compound; symmetry; theory; result
Cu2TeSe; P-6m2; MACE-MPA-0 (machine-learned potential); volume of the unit cell (12 atoms) 277.3 Å³
Nb3Co2In3; P-62m; HSE06; volume of the conventional unit cell (8 atoms) 138.4 Å³
Li2CrCl2F2; Fdd2; r2SCAN+U; unit cell volume (56 atoms) 885.4 Å³
KZn4(BO3)3; P2/c; AM05; "unit cell volume 440.0 Å³; number of atoms in the cell 34"
La6Rh20P13; P-3; r²SCAN; "volume of the unit cell 624.0 Å³; number of atoms in the cell 39"
HfTi2Te6; P-31m; rVV10; volume of the conventional unit cell (Z = 1) 262.4 Å³
Ta2VC2Si; I4mm; HSE06; unit cell volume (Z = 2) 153.8 Å³
Ge3Sn3N8; P-6; PET-OMAD-S (machine-learned potential); "cell volume 197.3 Å³; number of formula units Z 1"
SrYAu2Zn2; P-3m1; r²SCAN; "unit cell volume 137.4 Å³; number of atoms in the cell 6"
vanadium(V) oxide arsenate; P4/nmm; r2SCAN+D3(BJ); "cell volume (Z = 2) 171.9 Å³; volume per atom 12.28 Å³"
Tl4Ta2S11; P-1; optB86b-vdW; "cell volume V (34 atoms) 869.4 Å³; volume per atom 25.57 Å³"
CaCr4S8; R-3m; r²SCAN; "volume of the conventional unit cell (hexagonal axes) 805.0 Å³; number of atoms in the cell 39"
CsCl-type TmAu; Pm-3m; SCAN; "unit cell volume 42.42 Å³; number of formula units Z 1; volume per atom 21.21 Å³"
Sn2GeSiO8; Pm; PBEsol; "unit cell volume 124.5 Å³; number of formula units Z 1"
MgSnSe3; R-3; r²SCAN; "conventional cell volume (hexagonal axes) 739.3 Å³; number of atoms in the cell 30; volume per atom 24.64 Å³"
Ga2NSb; P3m1; r²SCAN; unit cell volume (Z = 4) 302.7 Å³
WGeSi; P-62m; vdW-DF3-opt1; "cell volume 137.6 Å³; number of atoms in the cell 9"
SrPb2Si2; P-3m1; PBEsol; "unit cell volume 139.7 Å³; number of formula units Z 1; volume per atom 27.95 Å³"
tantalum digermanide; Fmmm; PBEsol; "unit cell volume 190.5 Å³; number of atoms in the cell 12"
BaAgAs; P63/mmc; r²SCAN; cell volume (Z = 2) 166.8 Å³
Au2CuPS4; I-4; LDA; "conventional cell volume 299.2 Å³; number of formula units Z 2; volume per atom 18.70 Å³"
PdAu4; C2/m; PET-OMat-S (machine-learned potential); volume of the unit cell (Z = 2) 173.6 Å³
Sn4GeSiO8; P3m1; PBE; "volume of the unit cell 235.3 Å³; number of formula units Z 1; volume per atom 16.81 Å³"
Fe2PtPd; P4/mmm; optB86b-vdW; "unit cell volume 54.22 Å³; number of atoms in the cell 4; volume per atom 13.55 Å³"
In3P2As; I-4m2; MACE-MPA-0 (machine-learned potential); "unit-cell volume 331.4 Å³; number of atoms in the cell 12"
TiRhSi; Pnma; r²SCAN; volume of the conventional unit cell (12 atoms) 171.9 Å³
Hf3(BO3)4; R32; PBE; "unit-cell volume (hexagonal axes) 710.8 Å³; number of formula units Z 3; volume per atom 12.47 Å³"
C7H6BrN5; P-1; r2SCAN+rVV10; volume of the unit cell (76 atoms) 833.0 Å³
Rb2Zn2ThSeS4; C2/c; r²SCAN; "cell volume 1122 Å³; number of formula units Z 4; volume per atom 28.05 Å³"
HfAu4Zn3; P4/mmm; optB86b-vdW; conventional cell volume (Z = 1) 134.2 Å³
BaMgSn2; Cmcm; r²SCAN; cell volume (16 atoms) 507.5 Å³
L10 FeNi; -; PET-OMat-S (machine-learned potential); "unit cell volume 22.38 Å³; number of formula units Z 1"